Within HSE06 hybrid DFT, a (10-10)-oriented Cs3In2Br9 surface [P63/mmc] (a half layer of Cs termination above Br, from the bulk band edges) is found to have a surface ionization potential of 6.83 eV.

Ca2YBiO6 [R3] (T/K = 600) was studied in r2SCAN meta-GGA, where its intragrain lattice thermal conductivity along a for a grain size of 100 nm equals 2.9 W/m·K, its intragrain lattice thermal conductivity along b for a grain size of 100 nm equals 2.9 W/m·K and its c-axis κ_ph within one 100 nm crystallite equals 2.6 W/m·K.

Within r²SCAN+rVV10, Sr2CaSe3 [P-3m1] is found to have a m_n* parallel to the (001) plane of 0.40 m_e and an electron effective mass m_e* along the c direction of 0.39 m_e.

a (10-12)-oriented Mo2GaC MAX phase surface [P63/mmc] was studied in r2SCAN meta-GGA, where its E_surf equals 2.03 J/m2.

KPt2S3 [R-3m] was studied in r²SCAN+SOC (remark: The undoped crystal's own electrons and holes change the coefficient by 10 μV/K or more up to 10¹⁸ per cm³ at 900 K, and the second set's often at heavier doping and lower temperature too. Those values hang on the gap, and on giving electrons and holes the same relaxation time. r2SCAN usually makes a gap too narrow. HSE06 gives these bands a gap of 2.03 eV), where its intrinsic thermopower at 900 K with a scattering rate proportional to the density of states equals -737 μV/K.

Within r2SCAN meta-GGA, V5SiC2 [Immm] is found to have a total magnetic moment per atom of 0.00 μB per atom.

Within r2SCAN meta-GGA, ZnBeSe2 [P-4m2] (remark: signs depend on the cell's orientation) is found to have a clamped-ion electro-optic coefficient r51 of 1.06 pm/V and a clamped-ion electro-optic coefficient r13 of 1.07 pm/V.

Neutral Cl_{i} in Tl2MnGeCl6 [R-3] (pure-element reservoirs, 30-atom supercell) was studied in r2SCAN meta-GGA (remark: not the ground state), where its E_form equals 0.21 eV.

LuBi2O4I [P4/mmm] was studied in r2SCAN meta-GGA, where its per-atom electron population of the occupied Bi(6p) states equals 1.5, its centre of gravity of the occupied Bi 6p states with respect to the top of the valence band equals -3.83 eV, its per-atom electron population of the occupied O(2p) states equals 5.0, its centre of gravity of the occupied O 2p states with respect to the top of the valence band equals -2.92 eV, its per-atom electron population of the occupied I(5p) states equals 5.5 and its centre of gravity of the occupied I 5p states with respect to the top of the valence band equals -1.58 eV.

BaZn2Sn2 [I4/mmm] was studied in r2SCAN meta-GGA, where its calculated E_g (with SOC) equals 0.00 eV.

Within r2SCAN meta-GGA, BaHg [Pm-3m] is found to have an ε″ (interband, 3 eV) of 2.9 and an ε″ (interband, 5 eV) of 4.1.

DyPdPb [P-62m] was studied in r2SCAN meta-GGA, where its hyperbolic spectral bandwidth Δ(ħω) equals 0.14 eV and its average imaginary part of the interband relative permittivity (800–2500 nm) equals 31.

Sr2Ir3PdAs4 [P-4m2] was studied in r2SCAN meta-GGA, where its C11 equals 192 GPa, its C12 equals 81.9 GPa, its C13 equals 101 GPa, its C33 equals 200 GPa, its C44 equals 48.9 GPa and its C66 equals 16.6 GPa.

LiY(CO3)2 [C2/c] was studied in r2SCAN meta-GGA, where its non-SOC r2SCAN band gap equals 5.49 eV.

Within r2SCAN meta-GGA, strontium lithium nitridoaluminate [P-1] is found to have a ΔE_hull of 0.0 meV per atom, a cohesive energy of the solid of 5.07 eV atom⁻¹ and a density of 3.72 g/cm3. In experiments on LiSrAl3N4 (P-1), the density is 3.67 g/cm³ (Eu2+-activated phosphor).

Within r2SCAN meta-GGA, Ba4MgSi2N6 [Fddd] (remark: without LO-TO splitting) is found to have a highest Γ-point phonon frequency of 863 cm⁻¹.

Within r2SCAN meta-GGA, Ni7InSi16 [Fm-3m] is found to have a total magnetic moment per atom of 0.00 μB per atom.

Holes in Zr2Ni2InSb [I-42d] was studied in HSE06+SOC, where its S (900 K, doping 1e+18 cm⁻³) equals -171 μV/K, its S (900 K, doping 1e+19 cm⁻³) equals 10 μV/K, its S (900 K, doping 1e+20 cm⁻³) equals 351 μV/K and its S (900 K, doping 1e+21 cm⁻³) equals 184 μV/K.

Within r2SCAN meta-GGA, LaY2Cu2Ga2 [R-3m] is found to have a lightness in the CIE L*a*b* color space of 77, an a* of 2, a CIELAB b* of 7 and a colour coordinate C* (CIELAB) of 8.

Within HSE06+SOC, electrons in Ca6Si2NF [Fm-3m] is found to have a S (900 K, doping 1e+18 cm⁻³) of -221 μV/K, a S (900 K, doping 1e+19 cm⁻³) of -321 μV/K and a S (900 K, doping 1e+20 cm⁻³) of -156 μV/K.

Within r²SCAN+rVV10, NaPmBr4 [P2/m] is found to have a Pm–Br nearest-neighbor distance of 2.83 Å and a Na–Br nearest-neighbor distance of 2.93 Å.

Within r²SCAN shifted to the HSE06 gap, Ca5Al2P6 [Pbam] is found to have a refractive index in the long-wavelength limit of 2.88, an ε_inf of 8.29, a refractive index at a wavelength of 589 nm of 3.31, a long-wavelength Δn of 0.166, a 589 nm birefringence of 0.504 and a direct optical absorption onset E_onset at 1 μm⁻¹ of 1.29 eV.

Within r2SCAN meta-GGA, Sc4InC2Sb [P-6m2] is found to have a g(E_F) of 0.30 per eV per atom.

Within r²SCAN+SOC, bismuth titanate [Pc] is found to have a spin splitting of the valence band of 10 meV, an energy separation of the spin-split conduction bands of 62 meV and a spin-splitting coefficient α_CB of 0.54 eV Å.